Simulation summary

- trigonal PtCd$_{2}$SSe$_{2}$ (space group P$\bar{3}$m1): DFT (LDA) volume per atom 19.4 A^3/atom
- tetragonal CuNi$_{3}$ (space group I4/mmm): DFT-r2SCAN volume per atom 10.7 A^3/atom
- trigonal HfCaTeO$_{6}$ (space group P$\bar{3}$1c): DFT-r2SCAN volume per atom 13.6 A^3/atom
- Cu₂KRb₃Sb₂ (space group Pm), -2.4% [100] uniaxial strain: DFT-r2SCAN volume per atom 35.2 A^3/atom
- rhombohedral Fe$_{6}$GeO$_{8}$ (space group R$\bar{3}$): r2SCAN+U volume per atom 10.8 A^3/atom
- orthorhombic BeHgSe$_{2}$ (space group Pna2$_{1}$): DFT-r2SCAN volume per atom 22.4 A^3/atom
- Rh5Ir3 (space group Pmm2): DFT-r2SCAN volume per atom 13.9 A^3/atom
- cubic RuCrV$_{2}$ (space group Fm$\bar{3}$m): DFT-r2SCAN volume per atom 13.1 A^3/atom